Calculated properties

Within DFT-r2SCAN, Sc3CS2 [C2/m] (remark: metallic, and in good metals electrons carry most of the heat) is found to have a B/G ratio of 1.36, a longitudinal wave velocity of 8.10 km/s, a shear sound velocity of 4.93 km/s, a Debye-averaged speed of sound of 5.45 km/s, a Debye temp. of 643 K and a minimum lattice thermal conductivity of 1.6 W/m-K.
KCuC2 [P42/mmc] was studied in DFT-r2SCAN, where its B/G ratio equals 2.07, its longitudinal wave velocity equals 4.81 km/s, its shear sound velocity equals 2.61 km/s, its Debye-averaged speed of sound equals 2.91 km/s, its Debye temp. equals 307 K and its minimum lattice thermal conductivity equals 0.70 W/m-K.
Ca8In2Ga [C2/m] was studied in DFT-r2SCAN (remark: metallic, and in good metals electrons carry most of the heat), where its B/G ratio equals 1.40, its longitudinal wave velocity equals 4.33 km/s, its shear sound velocity equals 2.62 km/s, its Debye-averaged speed of sound equals 2.89 km/s, its Debye temp. equals 270 K and its minimum lattice thermal conductivity equals 0.52 W/m-K.
RhPt2Zn5 [I4/mmm] was studied in DFT-r2SCAN (remark: metallic, and in good metals electrons carry most of the heat), where its B/G ratio equals 2.56, its longitudinal wave velocity equals 4.56 km/s, its shear sound velocity equals 2.31 km/s, its Debye-averaged speed of sound equals 2.59 km/s, its Debye temp. equals 320 K and its minimum lattice thermal conductivity equals 0.88 W/m-K.
Within DFT-r2SCAN, Ca4Cu3Ge [Pmm2] (remark: metallic, and in good metals electrons carry most of the heat) is found to have a B/G ratio of 1.88, a longitudinal wave velocity of 4.45 km/s, a shear sound velocity of 2.48 km/s, a Debye-averaged speed of sound of 2.76 km/s, a Debye temp. of 285 K and a minimum lattice thermal conductivity of 0.63 W/m-K.
Within r2SCAN+U, Sr3LaFe2Ta2O12 [P1] is found to have a B/G ratio of 2.27, a longitudinal wave velocity of 6.08 km/s, a shear sound velocity of 3.20 km/s, a Debye-averaged speed of sound of 3.58 km/s, a Debye temp. of 456 K and a minimum lattice thermal conductivity of 1.3 W/m-K.
AsN2Se2 [C2/m] was studied in r2SCAN+rVV10 (remark: metallic, and in good metals electrons carry most of the heat), where its B/G ratio equals 2.13, its longitudinal wave velocity equals 2.82 km/s, its shear sound velocity equals 1.52 km/s, its Debye-averaged speed of sound equals 1.69 km/s, its Debye temp. equals 179 K and its minimum lattice thermal conductivity equals 0.41 W/m-K.
Sc2CuAg3 [P4mm] was studied in DFT-r2SCAN (remark: metallic, and in good metals electrons carry most of the heat), where its B/G ratio equals 2.47, its longitudinal wave velocity equals 4.57 km/s, its shear sound velocity equals 2.34 km/s, its Debye-averaged speed of sound equals 2.62 km/s, its Debye temp. equals 300 K and its minimum lattice thermal conductivity equals 0.76 W/m-K.
Within DFT-r2SCAN, Zr6InSn [P-6m2] (remark: metallic, and in good metals electrons carry most of the heat) is found to have a B/G ratio of 3.04, a longitudinal wave velocity of 4.53 km/s, a shear sound velocity of 2.17 km/s, a Debye-averaged speed of sound of 2.44 km/s, a Debye temp. of 258 K and a minimum lattice thermal conductivity of 0.62 W/m-K.
Within r2SCAN+rVV10, SrLa2Se4 [Fd-3m] is found to have a B/G ratio of 5.84, a longitudinal wave velocity of 3.49 km/s, a shear sound velocity of 1.30 km/s, a Debye-averaged speed of sound of 1.48 km/s, a Debye temp. of 134 K and a minimum lattice thermal conductivity of 0.31 W/m-K.
Within DFT-r2SCAN, CuTi(PO4)2 [P21/m] is found to have a B/G ratio of 1.07, a longitudinal wave velocity of 5.00 km/s, a shear sound velocity of 3.23 km/s, a Debye-averaged speed of sound of 3.54 km/s, a Debye temp. of 464 K and a minimum lattice thermal conductivity of 1.2 W/m-K.
ErTl [Pm-3m] was studied in DFT-r2SCAN (remark: metallic, and in good metals electrons carry most of the heat), where its B/G ratio equals 3.28, its longitudinal wave velocity equals 2.74 km/s, its shear sound velocity equals 1.28 km/s, its Debye-averaged speed of sound equals 1.44 km/s, its Debye temp. equals 144 K and its minimum lattice thermal conductivity equals 0.33 W/m-K.
Y2GeSe [R-3m] was studied in r2SCAN+rVV10 (remark: metallic, and in good metals electrons carry most of the heat), where its B/G ratio equals 1.52, its longitudinal wave velocity equals 4.97 km/s, its shear sound velocity equals 2.95 km/s, its Debye-averaged speed of sound equals 3.26 km/s, its Debye temp. equals 333 K and its minimum lattice thermal conductivity equals 0.71 W/m-K.
Within DFT-r2SCAN, Rh2PdZn3 [Cmmm] (remark: metallic, and in good metals electrons carry most of the heat) is found to have a B/G ratio of 2.44, a longitudinal wave velocity of 5.22 km/s, a shear sound velocity of 2.69 km/s, a Debye-averaged speed of sound of 3.01 km/s, a Debye temp. of 377 K and a minimum lattice thermal conductivity of 1.0 W/m-K.
Within DFT-r2SCAN, NbV8Al2 [C2/m] (remark: metallic, and in good metals electrons carry most of the heat) is found to have a B/G ratio of 2.13, a longitudinal wave velocity of 5.87 km/s, a shear sound velocity of 3.16 km/s, a Debye-averaged speed of sound of 3.52 km/s, a Debye temp. of 431 K and a minimum lattice thermal conductivity of 1.1 W/m-K.
Within DFT-r2SCAN, β-NiZn [Pm-3m] (remark: metallic, and in good metals electrons carry most of the heat) is found to have a B/G ratio of 3.27, a longitudinal wave velocity of 5.20 km/s, a shear sound velocity of 2.42 km/s, a Debye-averaged speed of sound of 2.73 km/s, a Debye temp. of 359 K and a minimum lattice thermal conductivity of 1.1 W/m-K.
Within DFT-r2SCAN, Zr6GaC4 [Cmcm] (remark: metallic, and in good metals electrons carry most of the heat) is found to have a B/G ratio of 1.44, a longitudinal wave velocity of 7.16 km/s, a shear sound velocity of 4.30 km/s, a Debye-averaged speed of sound of 4.76 km/s, a Debye temp. of 571 K and a minimum lattice thermal conductivity of 1.4 W/m-K.
Within DFT-r2SCAN, ScHf3Mo8 [R3m] (remark: metallic, and in good metals electrons carry most of the heat) is found to have a B/G ratio of 2.85, a longitudinal wave velocity of 5.27 km/s, a shear sound velocity of 2.58 km/s, a Debye-averaged speed of sound of 2.89 km/s, a Debye temp. of 329 K and a minimum lattice thermal conductivity of 0.85 W/m-K.
BiPoBr [P3m1] was studied in r2SCAN+rVV10, where its B/G ratio equals 1.86, its longitudinal wave velocity equals 2.37 km/s, its shear sound velocity equals 1.32 km/s, its Debye-averaged speed of sound equals 1.47 km/s, its Debye temp. equals 133 K and its minimum lattice thermal conductivity equals 0.26 W/m-K.
Within r2SCAN+U, BiMnSbO6 [P-31c] is found to have a B/G ratio of 2.11, a longitudinal wave velocity of 6.00 km/s, a shear sound velocity of 3.23 km/s, a Debye-averaged speed of sound of 3.61 km/s, a Debye temp. of 461 K and a minimum lattice thermal conductivity of 1.3 W/m-K.
SrAg2RhF8 [P2/m] was studied in DFT-r2SCAN (remark: metallic, and in good metals electrons carry most of the heat), where its B/G ratio equals 2.80, its longitudinal wave velocity equals 3.90 km/s, its shear sound velocity equals 1.92 km/s, its Debye-averaged speed of sound equals 2.15 km/s, its Debye temp. equals 265 K and its minimum lattice thermal conductivity equals 0.73 W/m-K.
BaNi9P5 [P63/mmc] was studied in DFT-r2SCAN (remark: metallic, and in good metals electrons carry most of the heat), where its B/G ratio equals 2.19, its longitudinal wave velocity equals 6.27 km/s, its shear sound velocity equals 3.34 km/s, its Debye-averaged speed of sound equals 3.73 km/s, its Debye temp. equals 472 K and its minimum lattice thermal conductivity equals 1.3 W/m-K.
Ba3Fe3Se7 [P63mc] was studied in r2SCAN+rVV10, where its B/G ratio equals 3.40, its longitudinal wave velocity equals 2.90 km/s, its shear sound velocity equals 1.33 km/s, its Debye-averaged speed of sound equals 1.50 km/s, its Debye temp. equals 146 K and its minimum lattice thermal conductivity equals 0.33 W/m-K.
Cr7(PO4)6 [P-1] was studied in r2SCAN+U, where its B/G ratio equals 2.07, its longitudinal wave velocity equals 7.82 km/s, its shear sound velocity equals 4.24 km/s, its Debye-averaged speed of sound equals 4.73 km/s, its Debye temp. equals 634 K and its minimum lattice thermal conductivity equals 1.8 W/m-K.